{"formula": "Tl2TiO3", "sg": "Pnma, orthorhombic", "xc": "r²SCAN", "unit cell volume (24 atoms) [Å³]": 481.7}
{"formula": "In2Al3As5", "sg": "R3m, rhombohedral", "xc": "GGA-PBEsol", "unit cell volume (hexagonal axes) [Å³]": 745.9, "number of formula units Z": 3, "volume per atom [Å³]": 24.86}
{"formula": "thallium lead iodide", "sg": "Cmcm, orthorhombic", "xc": "GGA-PBEsol", "unit cell volume (20 atoms) [Å³]": 792.4, "volume per atom [Å³]": 39.62}
{"formula": "In2AlP2As", "sg": "Cm, monoclinic", "xc": "revPBE", "unit cell volume (Z = 4) [Å³]": 619.0}